Simulation summary

Compound  Space group  Functional  Result
TlUO3F  P21/m  HSE06  calculated smallest valence-to-conduction band separation at the same k-point 3.64 eV; calculated band gap including spin-orbit coupling 3.25 eV; calculated SOC-corrected minimum direct gap 3.25 eV
EuAl12O19  P63mc  r2SCAN  calculated smallest valence-to-conduction band separation at the same k-point 0.86 eV
RbMg(CO3)F  P-62m  r2SCAN  calculated smallest valence-to-conduction band separation at the same k-point 5.60 eV
NbOBr2 (niobium oxide dibromide)  C2  HSE06  calculated smallest valence-to-conduction band separation at the same k-point 1.89 eV